First-principles data

Within r2SCAN + spin-orbit coupling, n-type carriers in lithium orthotitanate (Li4TiO4) (space group Cmcm, orthorhombic) (remark: The electrons are so heavy that they may hop rather than move in bands, which the calculation assumes) is found to have a thermopower at 300 K for a doping level of 1e+18 cm⁻³ of -759 μV/K, a thermopower at 300 K for a doping level of 1e+19 cm⁻³ of -561 μV/K, a thermopower at 300 K for a doping level of 1e+20 cm⁻³ of -363 μV/K and a thermopower at 300 K for a doping level of 1e+21 cm⁻³ of -167 μV/K.
Within r2SCAN+rVV10, rutile-type RuO2(110) on orthorhombic KO(110) (remark: this method failed a lab check: work of separation) is found to have a work of separation W_sep of 1.59 J/m².
Within PET-MAD-S 1.6 (machine-learned potential), Cd5S2SeTe2 (space group R-3m) is found to have an isotropic shear modulus μ (Hill approximation) of 27.99 GPa, a Hill Young's modulus E_H of 73.09 GPa, an elastic modulus C11 of 96.41 GPa, an elastic modulus C12 of 44.93 GPa, an elastic modulus C13 of 44.91 GPa and an elastic modulus C33 of 102.5 GPa.
Within r2SCAN+rVV10, a-Hf0.75Ta0.2La0.05O2.08 (remark: a learned potential made the glass; this method failed its lab check; its conductivities tend to be low) is found to have an Allen–Feldman thermal conductivity κ_AF at T = 600 K of 0.959 W/mK.
Within DFT-r2SCAN, Au4 Pd3 Sc2 (space group C2/m, monoclinic) is found to have a ΔE_f of -0.70 eV per atom.
Within r2SCAN+rVV10, S1 Sn3 (space group Pmm2, orthorhombic) is found to have a ΔE_f of -0.15 eV per atom.
the interface between Pt2Si and AlGaSb2(001) was studied in r2SCAN with HSE06 band edges (remark: this method failed a lab check: a barrier's change between two contacts on one III–V crystal; this method failed a lab check: a barrier's change between two nitrides or other such compounds on Si or Ge), where its Schottky barrier Φ_n equals 0.42 eV and its Schottky barrier Φ_p equals 0.43 eV.
Interstitial H in CdGeAsP (space group I212121) (in the growth that favours it most) was studied in r2SCAN with HSE06 band edges, where its formation energy with the Fermi level at midgap equals 1.21 eV.